DFT results

TiNa5Cl8 (space group #65) was studied in r2SCAN+U+rVV10, where its energy above the ground-state hull equals 5 meV per atom and its theoretical density equals 2.21 g/cm3.
Ta2N(0001) [P-31m] deposited on NdZn(111) [Pm-3m] was studied in r2SCAN+rVV10, where its work of separation per unit area equals 3.33 J m-2, its minimum distance across the interface d_min equals 2.71 Å and its contact potential difference Φ(Ta2N) − Φ(NdZn) equals 1.35 eV.
Within LDA, the neutral V_{Si} defect (next to 2 C) in Si4C3Ge (space group #38) (32-atom cell) is found to have a DOS near E_F (about ±0.4 eV) of 0.135 states/eV per atom.
BiPd2Ba (space group #59) was studied in r2SCAN+rVV10, where its bulk modulus equals 49 GPa.